Calculated properties

Task: estimate the HSE06 with spin–orbit coupling result for Al2GaAs3 (Cc).
Answer: intrinsic electrical conductivity divided by the relaxation time at 900 K 4e-05 ×10¹⁸ per Ω m s

Task: estimate the r2SCAN with spin–orbit coupling result for BiOS (I4/mmm) (remark: The undoped crystal's own electrons and holes change the coefficient by 10 μV/K or more up to 10¹⁹ per cm³ at 600 K and up to 10²⁰ at 900 K, and the second set's often at heavier doping and lower temperature too. Those values hang on the gap, and on giving electrons and holes the same relaxation time. r2SCAN usually makes a gap too narrow. HSE06 gives these bands a gap of 0.92 eV).
Answer: intrinsic σ/τ along the a axis at 300 K 0.00052 ×10¹⁸ per Ω m s, intrinsic σ/τ along the a axis at 600 K 0.16 ×10¹⁸ per Ω m s, intrinsic σ/τ along the a axis at 900 K 1.3 ×10¹⁸ per Ω m s, conductivity-to-relaxation-time ratio (undoped, c direction, 300 K) 0.00011 ×10¹⁸ per Ω m s, conductivity-to-relaxation-time ratio (undoped, c direction, 600 K) 0.037 ×10¹⁸ per Ω m s and conductivity-to-relaxation-time ratio (undoped, c direction, 900 K) 0.31 ×10¹⁸ per Ω m s

Q: What does r2SCAN with spin–orbit coupling give for SnGeTe2 (R3m) (remark: The undoped crystal's own electrons and holes change the coefficient by 10 μV/K or more up to 10¹⁹ per cm³ at 300 K, up to 10²⁰ at 600 K and up to 10²⁰ at 900 K, and the second set's often at heavier doping and lower temperature too. Those values, of which some even have their sign reversed, hang on the overlap, and on giving electrons and holes the same relaxation time. r2SCAN can close a real gap. HSE06 gives these bands a gap of 0.05 eV)?
A: The intrinsic σ/τ along the a axis at 300 K is 4.9 ×10¹⁸ per Ω m s, the intrinsic σ/τ along the a axis at 600 K is 9.7 ×10¹⁸ per Ω m s, the intrinsic σ/τ along the a axis at 900 K is 16 ×10¹⁸ per Ω m s, the conductivity-to-relaxation-time ratio (undoped, c direction, 300 K) is 4.0 ×10¹⁸ per Ω m s, the conductivity-to-relaxation-time ratio (undoped, c direction, 600 K) is 7.9 ×10¹⁸ per Ω m s and the conductivity-to-relaxation-time ratio (undoped, c direction, 900 K) is 13 ×10¹⁸ per Ω m s.

Q: What does r2SCAN with spin–orbit coupling give for CuBSe2 (C2/m) (remark: The undoped crystal's own electrons and holes change the coefficient by 10 μV/K or more up to 10²¹ per cm³ at 300 K, up to 10²¹ at 600 K and up to 10²¹ at 900 K, and the second set's often at heavier doping and lower temperature too. Those values hang on the overlap, and on giving electrons and holes the same relaxation time. r2SCAN can close a real gap)?
A: The largest principal value of the undoped σ/τ tensor at 300 K is 290 ×10¹⁸ per Ω m s, the largest principal value of the undoped σ/τ tensor at 600 K is 300 ×10¹⁸ per Ω m s, the largest principal value of the undoped σ/τ tensor at 900 K is 320 ×10¹⁸ per Ω m s, the undoped σ/τ along the second-best conducting axis at 300 K is 55 ×10¹⁸ per Ω m s, the undoped σ/τ along the second-best conducting axis at 600 K is 58 ×10¹⁸ per Ω m s and the undoped σ/τ along the second-best conducting axis at 900 K is 61 ×10¹⁸ per Ω m s.